First-principles data

| formula | symmetry | functional | remark | result | measured |
|---|---|---|---|---|---|
| BaBe2CoF8 | C2/m, No. 12 | r²SCAN+U | - | E_above_hull 38 meV per atom; ρ 3.74 g/cm³ | - |
| C19H16O2 | P-1, No. 2 | r²SCAN+rVV10 | - | E_above_hull 193 meV per atom; crystal binding energy relative to isolated atoms 5.21 eV atom⁻¹; ρ 1.35 g/cm³ | - |
| K2ReCl4F2 | I4/mmm, No. 139 | r²SCAN+rVV10 | - | E_above_hull 36 meV per atom; crystal binding energy relative to isolated atoms 3.86 eV atom⁻¹; ρ 3.61 g/cm³; ΔHf (incl. SOC) -1.980 eV atom⁻¹ | - |
| Co7NiP4 | Pm, No. 6 | r2SCAN | - | E_above_hull 40 meV per atom; crystal binding energy relative to isolated atoms 4.70 eV atom⁻¹; ρ 7.75 g/cm³ | - |
| Rb4La3PuO8 | R-3m, No. 166 | r2SCAN | - | E_above_hull 5 meV per atom; crystal binding energy relative to isolated atoms 5.33 eV atom⁻¹; ρ 6.03 g/cm³; ΔHf (incl. SOC) -2.783 eV atom⁻¹ | - |
| ZnFeF5 | P21/c | r²SCAN+U | - | E_above_hull 54 meV per atom; ρ 4.10 g/cm³ | - |
| C34H30O8 | P-1, No. 2 | r²SCAN+rVV10 | - | E_above_hull 224 meV per atom; crystal binding energy relative to isolated atoms 5.12 eV atom⁻¹; ρ 1.38 g/cm³ | - |
| CsAgCu2Cl4 | I222, No. 23 | r²SCAN+rVV10 | - | E_above_hull 60 meV per atom; crystal binding energy relative to isolated atoms 3.22 eV atom⁻¹; ρ 3.85 g/cm³ | - |
| CsTl2MnBr5 | I4/mcm | r²SCAN+U+rVV10 | - | E_above_hull 23 meV per atom; ρ 5.51 g/cm³; ΔHf (incl. SOC) -1.273 eV atom⁻¹ | - |
| K3LaPu2Se6 | C2/m, No. 12 | r²SCAN+rVV10 | - | E_above_hull 2 meV per atom; crystal binding energy relative to isolated atoms 4.47 eV atom⁻¹; ρ 5.50 g/cm³ | - |
| CePu2O6 | P-3m1, No. 164 | r²SCAN+U | - | E_above_hull 0.0 meV per atom; ρ 10.07 g/cm³ | - |
| C26H36N4O8Zn | P-1, No. 2 | r²SCAN+rVV10 | - | E_above_hull 127 meV per atom; crystal binding energy relative to isolated atoms 4.72 eV atom⁻¹; ρ 1.54 g/cm³ | - |
| C9H19O5P | P-1 | r²SCAN+rVV10 | - | E_above_hull 111 meV per atom; crystal binding energy relative to isolated atoms 4.37 eV atom⁻¹; ρ 1.54 g/cm³ | - |
| Co2Mn3Sn(PO4)6 | P1, No. 1 | r²SCAN+U | - | E_above_hull 41 meV per atom; ρ 3.72 g/cm³; ΔHf (incl. SOC) -2.194 eV atom⁻¹ | - |
| ZnMoF6 | C2/m, No. 12 | r²SCAN+U+rVV10 | - | E_above_hull 52 meV per atom; ρ 4.51 g/cm³ | - |
| NaCHN4·H2O | Pmma, No. 51 | r²SCAN+rVV10 | - | E_above_hull 197 meV per atom; crystal binding energy relative to isolated atoms 4.21 eV atom⁻¹; ρ 1.82 g/cm³ | - |
| CsZnBe3F9 | P-6c2, No. 188 | r2SCAN | - | E_above_hull 0.0 meV per atom; crystal binding energy relative to isolated atoms 4.81 eV atom⁻¹; ρ 3.36 g/cm³ | - |
| Eu2Si2O7 (europium disilicate) | Pnma, No. 62 | r2SCAN | - | E_above_hull 8 meV per atom; crystal binding energy relative to isolated atoms 6.21 eV atom⁻¹; ρ 5.30 g/cm³ | Eu2Si2O7 (type B (triclinic), P-1): density = 5.62 g/cm³ (powder, X-ray density) |
| RbLiNd2S4 | Cmcm, No. 63 | r²SCAN+rVV10 | 4f levels left out | E_above_hull 0.0 meV per atom; ρ 4.11 g/cm³ | - |
| FeHP2O7 (iron(III) hydrogen pyrophosphate) | P21/c, No. 14 | r²SCAN+U | - | E_above_hull 6 meV per atom; ρ 3.08 g/cm³ | - |
| KNpS2 | R-3m, No. 166 | r²SCAN+rVV10 | - | E_above_hull 0.0 meV per atom; crystal binding energy relative to isolated atoms 4.94 eV atom⁻¹; ρ 5.22 g/cm³; ΔHf (incl. SOC) -1.895 eV atom⁻¹ | - |
| KTl2PaBr8 | P2/m, No. 10 | r²SCAN+rVV10 | - | E_above_hull 63 meV per atom; crystal binding energy relative to isolated atoms 3.42 eV atom⁻¹; ρ 4.59 g/cm³; ΔHf (incl. SOC) -1.368 eV atom⁻¹ | - |
| CsRbTiBr6 | P312 | r²SCAN+rVV10 | - | E_above_hull 129 meV per atom; crystal binding energy relative to isolated atoms 3.32 eV atom⁻¹; ρ 3.38 g/cm³ | - |
| Na2LiNp3S6 | C2/m | r2SCAN | - | E_above_hull 13 meV per atom; crystal binding energy relative to isolated atoms 4.79 eV atom⁻¹; ρ 5.66 g/cm³ | - |